First-principles data

At the HSE06 level, rhombohedral Bi₂Te₂S [R3̄m] shows a calculated single-layer band gap of 1.43 eV. According to HSE06, tetragonal SnS [P4/nmm] has a calculated single-layer band gap of 2.08 eV. At the r2SCAN+rVV10 level, PtSbSe4 [C2/m] shows a calculated single-layer band gap of 0.00 eV. According to HSE06, trigonal Li₂Sn(BO₃)₂ [P3̄] has a calculated single-layer band gap of 5.87 eV. According to r2SCAN+rVV10, orthorhombic ZrSiTe₄ [Cmc2₁] has a calculated single-layer band gap of 0.97 eV and a calculated monolayer band gap with spin-orbit coupling of 0.86 eV. According to r2SCAN+rVV10, rhombohedral SrCaRhGa [R3m] has a calculated single-layer band gap of 0.00 eV. According to HSE06, monoclinic InGaS₃ [C2/m] has a calculated single-layer band gap of 2.74 eV. According to r2SCAN+rVV10, rhombohedral Ta₂W₂O₁₁ [R3̄m] has a calculated single-layer band gap of 3.47 eV, a calculated minimum vertical band gap of the free-standing layer of 3.48 eV and a calculated monolayer band gap with spin-orbit coupling of 3.32 eV.